First-principles data

vdW-DF2 predicts that cubic MnOSr₃ (Pm-3m) has a lowest zone-center optical phonon frequency (negative if imaginary) of 80.17 cm^-1.

r²SCAN+D4 gives K3Ag3P2 (R-3m) a lowest zone-center optical phonon frequency (negative if imaginary) of 69.21 cm^-1, a one-third of the trace of the high-frequency dielectric tensor of 6.941 and a long-wavelength index of refraction (isotropic average) of 2.635.

GGA-PBEsol gives rhombohedral CGaZr₂ (R3m) a lowest zone-center optical phonon frequency (negative if imaginary) of 104.8 cm^-1.

MACE-MPA-0 (machine-learned potential) gives orthorhombic Au₂S₃Si (Cmc2₁) a lowest zone-center optical phonon frequency (negative if imaginary) of 33.37 cm^-1.